[r²SCAN] Ag2Mg29GeO32 (Cmmm): ΔG_OH* = 0.90 eV